{"formula": "Ga2 Ir2 Mg1 Sr1", "sg": "P-3m1", "xc": "r²SCAN", "elastic constant (C11) [GPa]": 191, "elastic constant (C12) [GPa]": 83.4, "elastic constant (C13) [GPa]": 43.6, "elastic constant (C33) [GPa]": 115, "elastic constant (C44) [GPa]": 40.0, "elastic constant (C14) [GPa]": 16.0}
{"formula": "Ta2WB2", "sg": "P4/mbm", "xc": "r²SCAN", "elastic constant (C11) [GPa]": 626, "elastic constant (C12) [GPa]": 128, "elastic constant (C13) [GPa]": 175, "elastic constant (C33) [GPa]": 548, "elastic constant (C44) [GPa]": 242, "elastic constant (C66) [GPa]": 200}
{"formula": "In4 Pd17 Se4", "sg": "I4/m", "xc": "r²SCAN", "elastic constant (C11) [GPa]": 124, "elastic constant (C12) [GPa]": 92.1, "elastic constant (C13) [GPa]": 93.1, "elastic constant (C33) [GPa]": 155, "elastic constant (C44) [GPa]": 56.7, "elastic constant (C66) [GPa]": 43.1}
{"formula": "B2 S6 Sr3", "sg": "C2/c", "xc": "r²SCAN", "elastic constant (C11) [GPa]": 62.1, "elastic constant (C12) [GPa]": 23.9, "elastic constant (C13) [GPa]": 28.2, "elastic constant (C22) [GPa]": 79.8, "elastic constant (C23) [GPa]": 23.7, "elastic constant (C33) [GPa]": 61.3}
{"formula": "C12H8Cl2FeO4S8", "sg": "P-1", "xc": "r²SCAN+rVV10", "elastic constant (C11) [GPa]": 25.6, "elastic constant (C12) [GPa]": 10.3, "elastic constant (C13) [GPa]": 15.9, "elastic constant (C22) [GPa]": 29.1, "elastic constant (C23) [GPa]": 12.8, "elastic constant (C33) [GPa]": 23.7}
{"formula": "SnBF4", "sg": "P21/c", "xc": "r²SCAN", "remark": "elastically unstable", "elastic constant (C46) [GPa]": -2.2}
{"formula": "Y2Ir12P7", "sg": "P-3", "xc": "r²SCAN", "elastic constant (C11) [GPa]": 362, "elastic constant (C12) [GPa]": 210, "elastic constant (C13) [GPa]": 177, "elastic constant (C33) [GPa]": 309, "elastic constant (C44) [GPa]": 59.3, "elastic constant (C14) [GPa]": -32.7}
{"formula": "C20H28MnNa2O26", "sg": "C2/m", "xc": "r²SCAN+U+rVV10", "elastic constant (C44) [GPa]": 10.5, "elastic constant (C55) [GPa]": 9.0, "elastic constant (C66) [GPa]": 1.8, "elastic constant (C15) [GPa]": -2.9, "elastic constant (C25) [GPa]": -8.7, "elastic constant (C35) [GPa]": 8.4}
{"formula": "Nb2 Pt1 Te6", "sg": "C2/m", "xc": "r²SCAN+rVV10", "elastic constant (C11) [GPa]": 40.7, "elastic constant (C12) [GPa]": 12.7, "elastic constant (C13) [GPa]": 17.8, "elastic constant (C22) [GPa]": 94.5, "elastic constant (C23) [GPa]": 20.7, "elastic constant (C33) [GPa]": 98.2}
{"formula": "cristobalite-type BAsO4", "sg": "I-4", "xc": "r²SCAN", "elastic constant (C16) [GPa]": 0.1}
{"formula": "SrCaAl4O8", "sg": "Imm2", "xc": "r²SCAN", "elastic constant (C44) [GPa]": 60.1, "elastic constant (C55) [GPa]": 50.4, "elastic constant (C66) [GPa]": 43.7}
{"formula": "Pd1 Rh1 Te3", "sg": "Cmc21", "xc": "r²SCAN", "elastic constant (C11) [GPa]": 152, "elastic constant (C12) [GPa]": 77.8, "elastic constant (C13) [GPa]": 75.3, "elastic constant (C22) [GPa]": 147, "elastic constant (C23) [GPa]": 76.0, "elastic constant (C33) [GPa]": 136}